First-principles data

BaSnGePN5 (P2_12_12_1, No. 19) by r²SCAN+rVV10 -> crystal density 5.49 g/cm3, energy relative to the most stable decomposition products 33 meV/atom, E_coh 4.77 eV/atom
monolayer α-In2Se3 (octahedral In down) on Cu(111) by r²SCAN+rVV10 -> ideal work of separation (unrelaxed) 1.234 J m-2, vertical distance between the monolayer and the surface 2.208 Å, contact work function 5.077 eV, sheet-induced vacuum level shift -1.104 eV